{"compound": "Al0.625Ga0.375As0.75Sb0.25–GaSb0.8125As0.1875 heterointerface grown on InP(001)", "method": "HSE06 + SOC", "conduction band lineup (GaSb0.8125As0.1875 measured from Al0.625Ga0.375As0.75Sb0.25) [eV]": -0.153, "valence band lineup (Al0.625Ga0.375As0.75Sb0.25 measured from GaSb0.8125As0.1875) [eV]": -0.686, "computed energy gap of Al0.625Ga0.375As0.75Sb0.25 [eV]": 1.469, "computed energy gap of GaSb0.8125As0.1875 [eV]": 0.630}
{"compound": "In0.3125Al0.6875As0.8125P0.1875–GaAs heterointerface grown on GaAs(001)", "method": "HSE06 + SOC", "conduction band lineup (GaAs measured from In0.3125Al0.6875As0.8125P0.1875) [eV]": -0.178, "valence band lineup (In0.3125Al0.6875As0.8125P0.1875 measured from GaAs) [eV]": -0.335, "computed energy gap of In0.3125Al0.6875As0.8125P0.1875 [eV]": 1.817, "computed energy gap of GaAs [eV]": 1.304}
{"compound": "Zn0.3125Hg0.6875Te–Hg0.375Cd0.625S0.25Te0.75 heterointerface grown on CdTe(001)", "method": "HSE06 + SOC", "conduction band lineup (Hg0.375Cd0.625S0.25Te0.75 measured from Zn0.3125Hg0.6875Te) [eV]": 0.0959, "valence band lineup (Zn0.3125Hg0.6875Te measured from Hg0.375Cd0.625S0.25Te0.75) [eV]": 0.223, "computed energy gap of Zn0.3125Hg0.6875Te [eV]": 0.176, "computed energy gap of Hg0.375Cd0.625S0.25Te0.75 [eV]": 0.495}
{"compound": "Ga0.9375In0.0625Sb–AlSb0.875As0.125 heterointerface grown on GaSb(001)", "method": "HSE06 + SOC", "conduction band lineup (AlSb0.875As0.125 measured from Ga0.9375In0.0625Sb) [eV]": 0.480, "valence band lineup (Ga0.9375In0.0625Sb measured from AlSb0.875As0.125) [eV]": 0.529, "computed energy gap of Ga0.9375In0.0625Sb [eV]": 0.499, "computed energy gap of AlSb0.875As0.125 [eV]": 1.508}
{"compound": "Zn0.875Hg0.125Te–ZnTe heterointerface grown on ZnTe(110)", "method": "HSE06 + SOC", "conduction band lineup (ZnTe measured from Zn0.875Hg0.125Te) [eV]": 0.246, "valence band lineup (Zn0.875Hg0.125Te measured from ZnTe) [eV]": 0.140, "computed energy gap of Zn0.875Hg0.125Te [eV]": 1.603, "computed energy gap of ZnTe [eV]": 1.989}
{"compound": "MgS0.25Se0.1875Te0.5625–ZnTe heterointerface grown on ZnTe(001)", "method": "HSE06 + SOC", "conduction band lineup (ZnTe measured from MgS0.25Se0.1875Te0.5625) [eV]": 0.027, "valence band lineup (MgS0.25Se0.1875Te0.5625 measured from ZnTe) [eV]": -0.861, "computed energy gap of MgS0.25Se0.1875Te0.5625 [eV]": 2.823, "computed energy gap of ZnTe [eV]": 1.989}
{"compound": "Al0.125In0.875P–Ga0.0625In0.9375P heterointerface grown on InP(001)", "method": "HSE06 + SOC", "conduction band lineup (Ga0.0625In0.9375P measured from Al0.125In0.875P) [eV]": -0.170, "valence band lineup (Al0.125In0.875P measured from Ga0.0625In0.9375P) [eV]": -0.0379, "computed energy gap of Al0.125In0.875P [eV]": 1.57, "computed energy gap of Ga0.0625In0.9375P [eV]": 1.36}
{"compound": "GaP–GaP0.5625As0.4375 heterointerface grown on GaP(001)", "method": "HSE06 + SOC", "conduction band lineup (GaP0.5625As0.4375 measured from GaP) [eV]": -0.010, "valence band lineup (GaP measured from GaP0.5625As0.4375) [eV]": -0.356, "computed energy gap of GaP [eV]": 2.218, "computed energy gap of GaP0.5625As0.4375 [eV]": 1.851}
{"compound": "AlSb0.3125As0.6875–Ga0.375In0.625As heterointerface grown on InP(001)", "method": "HSE06 + SOC", "conduction band lineup (Ga0.375In0.625As measured from AlSb0.3125As0.6875) [eV]": -0.858, "valence band lineup (AlSb0.3125As0.6875 measured from Ga0.375In0.625As) [eV]": -0.129, "computed energy gap of AlSb0.3125As0.6875 [eV]": 1.523, "computed energy gap of Ga0.375In0.625As [eV]": 0.536}
{"compound": "ZnTe–GaSb heterointerface grown on GaSb(110)", "measured": "the interface of GaSb with ZnTe: conduction band offset 1.25 eV (ZnTe's edge is the higher, (110) face, crystalline ZnTe on GaSb(110), photoemission)", "method": "HSE06 + SOC", "remark": "this method failed a lab check: barrier for electrons", "conduction band lineup (GaSb measured from ZnTe) [eV]": -0.578}
{"compound": "β-Al0.25In0.25Ga1.5O3–β-Ga2O3 heterointerface grown on β-Al0.25In0.25Ga1.5O3(001)", "method": "a dielectric-dependent hybrid + SOC", "conduction band lineup (β-Ga2O3 measured from β-Al0.25In0.25Ga1.5O3) [eV]": -0.038, "computed energy gap of β-Al0.25In0.25Ga1.5O3 [eV]": 4.929, "computed energy gap of β-Ga2O3 [eV]": 4.896}
{"compound": "Al0.25Ga0.75As0.3125Sb0.6875–GaSb heterointerface grown on GaSb(001)", "method": "HSE06 + SOC", "conduction band lineup (GaSb measured from Al0.25Ga0.75As0.3125Sb0.6875) [eV]": 0.100, "valence band lineup (Al0.25Ga0.75As0.3125Sb0.6875 measured from GaSb) [eV]": -0.160, "computed energy gap of Al0.25Ga0.75As0.3125Sb0.6875 [eV]": 0.649, "computed energy gap of GaSb [eV]": 0.589}
{"compound": "MgS/In0.125Ga0.875As0.75P0.25 on Ge(110)", "method": "HSE06 + SOC", "remark": "this method failed a lab check: barrier for electrons", "conduction band lineup (In0.125Ga0.875As0.75P0.25 measured from MgS) [eV]": -0.551}
{"compound": "Cd0.75Mg0.25S0.375Se0.625–Cd0.6875Mg0.3125S0.25Se0.75 heterointerface grown on InP(001)", "method": "HSE06 + SOC", "conduction band lineup (Cd0.6875Mg0.3125S0.25Se0.75 measured from Cd0.75Mg0.25S0.375Se0.625) [eV]": 0.052, "valence band lineup (Cd0.75Mg0.25S0.375Se0.625 measured from Cd0.6875Mg0.3125S0.25Se0.75) [eV]": -0.017, "computed energy gap of Cd0.75Mg0.25S0.375Se0.625 [eV]": 2.023, "computed energy gap of Cd0.6875Mg0.3125S0.25Se0.75 [eV]": 2.059}
{"compound": "Al0.8125In0.1875As–GaP0.1875As0.8125 heterointerface grown on GaAs(001)", "method": "HSE06 + SOC", "conduction band lineup (GaP0.1875As0.8125 measured from Al0.8125In0.1875As) [eV]": -0.0473, "valence band lineup (Al0.8125In0.1875As measured from GaP0.1875As0.8125) [eV]": -0.341, "computed energy gap of Al0.8125In0.1875As [eV]": 1.85, "computed energy gap of GaP0.1875As0.8125 [eV]": 1.46}
{"compound": "GaSb0.625As0.375–In0.25Al0.75As0.6875Sb0.3125 heterointerface grown on InAs0.125P0.875(001)", "method": "HSE06 + SOC", "conduction band lineup (In0.25Al0.75As0.6875Sb0.3125 measured from GaSb0.625As0.375) [eV]": 0.385, "valence band lineup (GaSb0.625As0.375 measured from In0.25Al0.75As0.6875Sb0.3125) [eV]": 0.545, "computed energy gap of GaSb0.625As0.375 [eV]": 0.632, "computed energy gap of In0.25Al0.75As0.6875Sb0.3125 [eV]": 1.562}
{"compound": "InAs/In0.625Ga0.375As0.625P0.375 on InAs0.75P0.25(001)", "method": "HSE06 + SOC", "conduction band lineup (In0.625Ga0.375As0.625P0.375 measured from InAs) [eV]": 0.233, "valence band lineup (InAs measured from In0.625Ga0.375As0.625P0.375) [eV]": 0.0188, "computed energy gap of InAs [eV]": 0.308, "computed energy gap of In0.625Ga0.375As0.625P0.375 [eV]": 0.560}
{"compound": "β-Ga1.5Al0.5O3–β-AlGaO3 heterointerface grown on β-Ga1.5Al0.5O3(001)", "method": "a dielectric-dependent hybrid + SOC", "conduction band lineup (β-AlGaO3 measured from β-Ga1.5Al0.5O3) [eV]": 0.512, "computed energy gap of β-Ga1.5Al0.5O3 [eV]": 5.55, "computed energy gap of β-AlGaO3 [eV]": 6.19}
{"compound": "In0.1875Ga0.8125As0.625P0.375/GaAs on GaAs(001)", "method": "HSE06 + SOC", "conduction band lineup (GaAs measured from In0.1875Ga0.8125As0.625P0.375) [eV]": -0.0229, "valence band lineup (In0.1875Ga0.8125As0.625P0.375 measured from GaAs) [eV]": -0.134, "computed energy gap of In0.1875Ga0.8125As0.625P0.375 [eV]": 1.46, "computed energy gap of GaAs [eV]": 1.30}
{"compound": "InAs–In0.25Al0.3125Ga0.4375Sb heterointerface grown on AlSb(110)", "method": "HSE06 + SOC", "conduction band lineup (In0.25Al0.3125Ga0.4375Sb measured from InAs) [eV]": 1.20, "valence band lineup (InAs measured from In0.25Al0.3125Ga0.4375Sb) [eV]": -0.511, "computed energy gap of InAs [eV]": 0.135, "computed energy gap of In0.25Al0.3125Ga0.4375Sb [eV]": 0.828}
{"compound": "Ga0.25In0.75As–GaSb0.4375As0.5625 heterointerface grown on InP(001)", "method": "HSE06 + SOC", "conduction band lineup (GaSb0.4375As0.5625 measured from Ga0.25In0.75As) [eV]": 0.524, "valence band lineup (Ga0.25In0.75As measured from GaSb0.4375As0.5625) [eV]": -0.282, "computed energy gap of Ga0.25In0.75As [eV]": 0.448, "computed energy gap of GaSb0.4375As0.5625 [eV]": 0.690}
{"compound": "Ga0.25Al0.75P–GaP0.6875As0.3125 heterointerface grown on GaP(001)", "method": "HSE06 + SOC", "conduction band lineup (GaP0.6875As0.3125 measured from Ga0.25Al0.75P) [eV]": 0.444, "valence band lineup (Ga0.25Al0.75P measured from GaP0.6875As0.3125) [eV]": -0.712, "computed energy gap of Ga0.25Al0.75P [eV]": 2.206, "computed energy gap of GaP0.6875As0.3125 [eV]": 1.939}
{"compound": "β-Ga1.25Al0.75O3–β-AlGaO3 heterointerface grown on β-AlGaO3(001)", "method": "a dielectric-dependent hybrid + SOC", "conduction band lineup (β-AlGaO3 measured from β-Ga1.25Al0.75O3) [eV]": 0.281, "computed energy gap of β-Ga1.25Al0.75O3 [eV]": 5.994, "computed energy gap of β-AlGaO3 [eV]": 6.349}
{"compound": "BaTiO3–Pb0.5Ba0.5TiO3 heterointerface grown on SrTiO3(001)", "method": "a dielectric-dependent hybrid + SOC", "remark": "this method failed a lab check: barrier for electrons", "conduction band lineup (Pb0.5Ba0.5TiO3 measured from BaTiO3) [eV]": 0.0460}